We ran TM on NaCl-type CdTe and found that its unit cell volume (Z = 4) is 217.2 Å³.
We ran DFT (PBE) on Y$_{4}$MnFe$_{3}$Si$_{4}$ (P$\bar{4}$m2, #115) and found that its cell volume is 215.4 Å³, its number of formula units Z is 1 and its volume per atom is 17.95 Å³.
We ran DFT (r2SCAN) on YCuMo$_{2}$O$_{8}$ (P1, #1) and found that its volume of the unit cell (12 atoms) is 152.0 Å³.
We ran DFT (PBEsol) on Ti$_{2}$VNb$_{2}$Cr$_{2}$ (C2/m, #12) and found that its cell volume is 204.4 Å³ and its number of atoms in the cell is 14.
When Gd12Fe2In3 (I4/mmm) is calculated with PBE+U, the unit cell volume is 970.7 Å³ and the number of formula units Z is 2.
We ran PET-OMat-S (machine-learned potential) on HgSnSeTe (P3m1, #156) and found that its conventional cell volume (Z = 3) is 431.1 Å³ and its volume per atom is 35.93 Å³.
We ran hybrid DFT (HSE06) on MgNiIr5CdB2 (P2/m) and found that its unit cell volume is 258.6 Å³, its number of formula units Z is 2 and its volume per atom is 12.93 Å³.
When Ce2O2(CN2) (P-3m1) is calculated with DFT (r2SCAN), the volume of the unit cell is 112.2 Å³ and the number of atoms in the cell is 7.
When SiS2-type BeCl$_{2}$ is calculated with LAK, the conventional cell volume is 261.2 Å³ and the number of formula units Z is 4.
We ran DFT (r2SCAN) on Ta$_{3}$Co$_{2}$Si (Fd$\bar{3}$m, #227) and found that its unit cell volume is 1367 Å³ and its number of formula units Z is 16.
We ran DFT (PBE) on RuHfSr2O6 (I4/m) and found that its cell volume is 262.8 Å³, its number of atoms in the cell is 20 and its volume per atom is 13.14 Å³.
We ran rVV10 on Ge$_{2}$SnS$_{3}$Se$_{3}$ (P3m1, #156) and found that its unit cell volume (Z = 1) is 208.7 Å³ and its volume per atom is 23.19 Å³.
We ran DFT (r2SCAN) on Ru3Nb4O14 (P42/mnm) and found that its cell volume is 474.6 Å³, its number of atoms in the cell is 42 and its volume per atom is 11.30 Å³.
When CaPdAg$_{4}$ (F$\bar{4}$3m, #216) is calculated with BLYP, the cell volume is 511.3 Å³ and the number of atoms in the cell is 24.
We ran r2SCAN+rVV10 on SrPbTe$_{2}$ (P4/mmm, #123) and found that its conventional cell volume (Z = 1) is 142.6 Å³.
We ran DFT (LDA) on TiS$_{2}$ (P$\bar{3}$m1, #164) and found that its unit cell volume (3 atoms) is 51.63 Å³.
We ran DFT (r2SCAN) on Mg$_{2}$Pt$_{5}$Ge (Pbam, #55) and found that its volume of the unit cell is 240.3 Å³, its number of atoms in the cell is 16 and its volume per atom is 15.02 Å³.
When Sc$_{4}$Ru$_{7}$SiAs$_{5}$ (Amm2, #38) is calculated with DFT (r2SCAN), the conventional cell volume is 1056 Å³, the number of atoms in the cell is 68 and the volume per atom is 15.53 Å³.
We ran DFT (r2SCAN) on AgAlSiTe$_{3}$Se (P1, #1) and found that its unit cell volume (Z = 1) is 207.0 Å³.
We ran DFT (PBEsol) on Rb$_{2}$MgHgF$_{6}$ (Fm$\bar{3}$m, #225) and found that its volume of the unit cell is 629.6 Å³ and its number of formula units Z is 4.
When In$_{2}$Ge$_{2}$ScGaTe$_{6}$ (C2, #5) is calculated with hybrid DFT (HSE06), the unit cell volume (Z = 2) is 689.8 Å³ and the volume per atom is 28.74 Å³.
We ran HSEsol on La$_{2}$NiGe$_{3}$ (Pmm2, #25) and found that its volume of the conventional unit cell is 128.9 Å³ and its number of formula units Z is 1.
We ran r2SCAN+U+rVV10 on Rb$_{3}$MoO$_{4}$ (Pmn2$_{1}$, #31) and found that its volume of the conventional unit cell is 336.6 Å³ and its number of formula units Z is 2.
When MoO3 (Cmcm) is calculated with DFT (LDA), the volume of the conventional unit cell (Z = 4) is 189.3 Å³ and the volume per atom is 11.83 Å³.
When Sr$_{2}$AuAl (P2$_{1}$/m, #11) is calculated with DFT (r2SCAN), the cell volume V is 253.3 Å³, the number of formula units Z is 2 and the volume per atom is 31.66 Å³.
We ran DFT (r2SCAN) on YBaO3 (Imma) and found that its cell volume (Z = 4) is 335.9 Å³.
When matlockite-type BaHCl is calculated with r2SCAN+rVV10, the unit-cell volume is 136.9 Å³ and the number of atoms in the cell is 6.
We ran DFT (PBEsol) on CsInHgSe$_{2}$ (Cmme, #67) and found that its volume of the unit cell is 690.5 Å³ and its number of atoms in the cell is 20.
We ran DFT (PBEsol) on sigma-Ni$_{2}$P$_{2}$O$_{7}$ (remark: not the ground state) and found that its unit cell volume is 224.6 Å³ and its number of atoms in the cell is 22.
We ran SCAN+rVV10 on TeSeF (P$\bar{1}$, #2) and found that its unit cell volume (6 atoms) is 130.6 Å³ and its volume per atom is 21.76 Å³.
When Ag$_{2}$Ir$_{2}$O$_{5}$ (R$\bar{3}$m, #166) is calculated with DFT (r2SCAN), the unit-cell volume (hexagonal axes) is 347.8 Å³, the number of atoms in the cell is 27 and the volume per atom is 12.88 Å³.
We ran DFT (r2SCAN) on Co$_{4}$Rh$_{4}$Si (I4/mmm, #139) and found that its unit cell volume (Z = 2) is 226.6 Å³ and its volume per atom is 12.59 Å³.